DFT results

Formula, System, Method, "Average κ_L (r2SCAN, 300 K) [W/(m K)]", r2SCAN BTE phonon thermal conductivity κ_ph in the direction of poorest heat conduction at 300 K [W/(m K)], "Mean relative phonon linewidth at 300 K (BTE, r2SCAN) [%]", Wave-like tunneling fraction of the lattice thermal conductivity at 300 K from the Boltzmann transport equation with r2SCAN [%]
tetragonal lithium metaborate, temperature: 300, Boltzmann equation in r2SCAN, 35.2, 33.94, 0.80, 1.00